Simulation summary

Formula & Space group & Method & Result \\
\hline
CrAmO6 & C2 & r2SCAN+rVV10 & 3d-projected electron count per Cr site in the occupied bands 3.9; centre of gravity of the occupied Cr 3d states with respect to the top of the valence band -3.71 eV; 6d-projected electron count per Am site in the occupied bands 1.4; centre of gravity of the occupied Am 6d states with respect to the top of the valence band -3.87 eV; 5f-projected electron count per Am site in the occupied bands 5.9; centre of gravity of the occupied Am 5f states with respect to the top of the valence band -1.70 eV \\
Y3Au2Al9 & Immm & r²SCAN & 4d-projected electron count per Y site in the occupied bands 2.3; occupied Y 4d band centre relative to E$_{F}$ -2.37 eV; 5d-projected electron count per Au site in the occupied bands 9.5; occupied Au 5d band centre relative to E$_{F}$ -6.17 eV; 3p-projected electron count per Al site in the occupied bands 2.3; occupied Al 3p band centre relative to E$_{F}$ -3.60 eV \\
orthorhombic BaAuIn$_{2}$ & Cmcm & r²SCAN & 5p-projected electron count per In site in the occupied bands 2.4; occupied In 5p band centre relative to E$_{F}$ -2.50 eV \\
monoclinic C$_{12}$H$_{9}$Cl$_{2}$CuN$_{3}$S & Cc & r2SCAN+rVV10 & 1s-projected electron count per H site in the occupied bands 0.6; centre of gravity of the occupied H 1s states with respect to the top of the valence band -6.82 eV; 3p-projected electron count per S site in the occupied bands 3.6; centre of gravity of the occupied S 3p states with respect to the top of the valence band -4.16 eV; 3p-projected electron count per Cl site in the occupied bands 5.6; centre of gravity of the occupied Cl 3p states with respect to the top of the valence band -2.49 eV \\
orthorhombic HfMnAl$_{2}$ & Cmcm & r²SCAN & 5d-projected electron count per Hf site in the occupied bands 3.1; occupied Hf 5d band centre relative to E$_{F}$ -2.35 eV; 3d-projected electron count per Mn site in the occupied bands 5.8; occupied Mn 3d band centre relative to E$_{F}$ -2.90 eV; 3p-projected electron count per Al site in the occupied bands 2.4; occupied Al 3p band centre relative to E$_{F}$ -3.40 eV \\
Fe2Zn & P-3m1 & r²SCAN & 3d-projected electron count per Fe site in the occupied bands 6.9; occupied Fe 3d band centre relative to E$_{F}$ -2.09 eV; 3d-projected electron count per Zn site in the occupied bands 9.9; occupied Zn 3d band centre relative to E$_{F}$ -7.30 eV \\
tetragonal YPd$_{14}$In & P4/mmm & r²SCAN & 5p-projected electron count per In site in the occupied bands 1.9; occupied In 5p band centre relative to E$_{F}$ -3.64 eV \\
rhombohedral K$_{2}$TlBiI$_{6}$ & R3 & r2SCAN+rVV10 & 3p-projected electron count per K site in the occupied bands 6.0; centre of gravity of the occupied K 3p states with respect to the top of the valence band -13.31 eV; 6s-projected electron count per Tl site in the occupied bands 1.9; centre of gravity of the occupied Tl 6s states with respect to the top of the valence band -4.22 eV; 6p-projected electron count per Tl site in the occupied bands 1.0; 6s-projected electron count per Bi site in the occupied bands 2.0 \\
monoclinic ordered Ba$_{2}$FeW$_{0.5}$Mo$_{0.5}$O$_{6}$ & C2 & r2SCAN+U & 5p-projected electron count per Ba site in the occupied bands 5.9; centre of gravity of the occupied Ba 5p states with respect to the top of the valence band -11.84 eV; 3d-projected electron count per Fe site in the occupied bands 6.1; centre of gravity of the occupied Fe 3d states with respect to the top of the valence band -3.52 eV; 5d-projected electron count per W site in the occupied bands 3.0; centre of gravity of the occupied W 5d states with respect to the top of the valence band -5.42 eV \\
Ba5Sn2Bi5 & C2/m & r2SCAN+rVV10 & 5p-projected electron count per Ba site in the occupied bands 6.0; occupied Ba 5p band centre relative to E$_{F}$ -14.23 eV; 5s-projected electron count per Sn site in the occupied bands 1.7; occupied Sn 5s band centre relative to E$_{F}$ -7.25 eV; 5p-projected electron count per Sn site in the occupied bands 2.9; 6s-projected electron count per Bi site in the occupied bands 1.8 \\
tetragonal ScNbRu$_{2}$ & P4/mmm & r²SCAN & 3d-projected electron count per Sc site in the occupied bands 1.8; occupied Sc 3d band centre relative to E$_{F}$ -2.67 eV; 4d-projected electron count per Nb site in the occupied bands 4.0; occupied Nb 4d band centre relative to E$_{F}$ -3.20 eV; 4d-projected electron count per Ru site in the occupied bands 7.4; occupied Ru 4d band centre relative to E$_{F}$ -2.86 eV \\
tetragonal FePt$_{5}$P & P4/mmm & r²SCAN & 3d-projected electron count per Fe site in the occupied bands 6.3; occupied Fe 3d band centre relative to E$_{F}$ -4.70 eV; 5d-projected electron count per Pt site in the occupied bands 9.0; occupied Pt 5d band centre relative to E$_{F}$ -3.96 eV; 3p-projected electron count per P site in the occupied bands 3.5; occupied P 3p band centre relative to E$_{F}$ -6.60 eV \\
monoclinic CaLaPuN$_{3}$ & P2$_{1}$/m & r²SCAN & 5f-projected electron count per Pu site in the occupied bands 5.0; centre of gravity of the occupied Pu 5f states with respect to the top of the valence band -1.18 eV; 2p-projected electron count per N site in the occupied bands 4.1; centre of gravity of the occupied N 2p states with respect to the top of the valence band -2.16 eV \\
VCo3Ni4 & I4/mmm & r²SCAN & 3d-projected electron count per V site in the occupied bands 4.0; occupied V 3d band centre relative to E$_{F}$ -2.84 eV; 3d-projected electron count per Co site in the occupied bands 7.7; occupied Co 3d band centre relative to E$_{F}$ -2.90 eV; 3d-projected electron count per Ni site in the occupied bands 8.8; occupied Ni 3d band centre relative to E$_{F}$ -2.49 eV \\
triclinic C$_{6}$H$_{14}$O$_{2}$S$_{2}$ & P$\bar{1}$ & r2SCAN+rVV10 & 3p-projected electron count per S site in the occupied bands 2.8; centre of gravity of the occupied S 3p states with respect to the top of the valence band -4.67 eV \\
tetragonal PdPt$_{15}$Zn$_{4}$ & P4/mmm & r²SCAN & 4d-projected electron count per Pd site in the occupied bands 9.2; occupied Pd 4d band centre relative to E$_{F}$ -2.87 eV; 5d-projected electron count per Pt site in the occupied bands 9.0; occupied Pt 5d band centre relative to E$_{F}$ -3.36 eV; 3d-projected electron count per Zn site in the occupied bands 10; occupied Zn 3d band centre relative to E$_{F}$ -7.17 eV \\
BaSrNi2O6 & P-6m2 & r2SCAN+U & 5p-projected electron count per Ba site in the occupied bands 5.9; centre of gravity of the occupied Ba 5p states with respect to the top of the valence band -10.22 eV; 3d-projected electron count per Ni site in the occupied bands 8.0; centre of gravity of the occupied Ni 3d states with respect to the top of the valence band -3.68 eV; 2p-projected electron count per O site in the occupied bands 5.0; centre of gravity of the occupied O 2p states with respect to the top of the valence band -2.29 eV \\
GaVSe3 & Pnma & r²SCAN & 4s-projected electron count per Ga site in the occupied bands 1.0; centre of gravity of the occupied Ga 4s states with respect to the top of the valence band -7.48 eV; 4p-projected electron count per Ga site in the occupied bands 1.7; 3d-projected electron count per V site in the occupied bands 3.6; centre of gravity of the occupied V 3d states with respect to the top of the valence band -1.59 eV; 4p-projected electron count per Se site in the occupied bands 4.5 \\
orthorhombic Ba$_{2}$CeCdS$_{5}$ & Cmc2$_{1}$ & r2SCAN+rVV10 & 5p-projected electron count per Ba site in the occupied bands 6.0; centre of gravity of the occupied Ba 5p states with respect to the top of the valence band -11.64 eV; 5d-projected electron count per Ce site in the occupied bands 2.2; 4f-projected electron count per Ce site in the occupied bands 1.0; centre of gravity of the occupied Ce 4f states with respect to the top of the valence band -0.85 eV; 4d-projected electron count per Cd site in the occupied bands 10 \\
monoclinic Cs$_{2}$RbSbBr$_{6}$ & P2$_{1}$/c & r2SCAN+rVV10 & 5p-projected electron count per Sb site in the occupied bands 2.1; 4p-projected electron count per Br site in the occupied bands 5.6; centre of gravity of the occupied Br 4p states with respect to the top of the valence band -1.63 eV \\
cubic Rb$_{2}$TlInF$_{6}$ & Fm$\bar{3}$m & r²SCAN & 5s-projected electron count per In site in the occupied bands 0.4; centre of gravity of the occupied In 5s states with respect to the top of the valence band -5.87 eV; 5p-projected electron count per In site in the occupied bands 0.6; centre of gravity of the occupied In 5p states with respect to the top of the valence band -4.12 eV; 2p-projected electron count per F site in the occupied bands 5.6; centre of gravity of the occupied F 2p states with respect to the top of the valence band -3.15 eV \\
rhombohedral Rb$_{2}$NpTa$_{3}$O$_{12}$ & R$\bar{3}$m & r²SCAN & 5d-projected electron count per Ta site in the occupied bands 2.3; centre of gravity of the occupied Ta 5d states with respect to the top of the valence band -3.48 eV; 2p-projected electron count per O site in the occupied bands 4.8; centre of gravity of the occupied O 2p states with respect to the top of the valence band -2.23 eV \\
monoclinic K$_{3}$SiTe$_{3}$ & C2/m & r2SCAN+rVV10 & 3p-projected electron count per K site in the occupied bands 6.0; centre of gravity of the occupied K 3p states with respect to the top of the valence band -13.84 eV; 3p-projected electron count per Si site in the occupied bands 2.5; 5s-projected electron count per Te site in the occupied bands 1.8; centre of gravity of the occupied Te 5s states with respect to the top of the valence band -10.06 eV; 5p-projected electron count per Te site in the occupied bands 4.9 \\
monoclinic BaZnWF$_{7}$ & P2$_{1}$/c & r2SCAN+U & 2p-projected electron count per F site in the occupied bands 5.7; centre of gravity of the occupied F 2p states with respect to the top of the valence band -4.97 eV \\